First-principles data

| compound | space group | case | functional | remark | result |
|---|---|---|---|---|---|
| ordered TlSn0.5Ge0.5I3 | No. 99 | - | r²SCAN+rVV10 | - | calculated bandgap energy 0.62 eV |
| Zr4.333Nb1.667Ni16Ge7 | Fm-3m | random alloy | DFT-r2SCAN | - | mixing energy -1.1 meV/atom; ΔH_mix/[x(1 − x)] -0.027 eV per shared site; mass density 8.71 g cm⁻³; excess volume over the linear Vegard interpolation between end members 0.0 % |
| Sc0.5Ca0.5S | No. 225 | random-alloy phase | DFT-r2SCAN | - | heat of formation -2.23 eV atom⁻¹ |
| Li6CdCl8 | Fm-3m | - | r²SCAN+rVV10 | - | mass density 2.67 g cm⁻³; formation energy with respect to competing phases 11 meV/atom; E_coh 3.41 eV atom⁻¹ |
| TaC(100) contact to 1L WS2 | - | - | r²SCAN+rVV10 | - | unrelaxed W_sep 0.683 J m⁻²; height of the monolayer above the substrate surface 2.99 Å; WF of the contact 3.64 eV; vacuum level change (sheet-covered minus bare surface) 0.433 eV |
| RbCa2O6At | R-3 | on the lattice of RbSr2O6At | r²SCAN+D3(BJ)-ATM | without LO-TO splitting | maximum zone-center phonon frequency (no LO-TO splitting) 656 cm^-1 |
| Mg4Te3Se | Pmn21 | gap: G0W0, wavelength: 589, thickness: 30 | r²SCAN with independent particles and G0W0's gap, at long wavelengths | - | static refractive index in the independent-particle approximation 2.12; Δn(ω→0) in the IPA 0.016 |
| Mg2Pt3Sn2 | No. 160 | - | DFT-r2SCAN | - | average net Bader charge per Mg atom 1.63 e; average net Bader charge per Pt atom -1.50 e; average net Bader charge per Sn atom 0.61 e |